Calculated properties

crystal  symmetry  functional  result
YCd4O10B3  Cm, #8  vdW-DF2  unit cell volume (36 atoms) 462.6 Å³
NbSiAs  P4/nmm, #129  r2SCAN+D3(BJ)-ATM  unit cell volume 96.10 Å³; number of formula units Z 2
potassium rubidium aluminum silicide KRbAl2Si2  P4mm, #99  GGA-PBEsol  unit cell volume 152.8 Å³; number of formula units Z 1
MoSSe  P-3m1, #164  vdW-DF-cx  unit cell volume 114.0 Å³; number of atoms in the cell 6